Ba2HgF8 in Immm was studied in r2SCAN, where its spin polarization ratio at the Fermi level equals -48 %.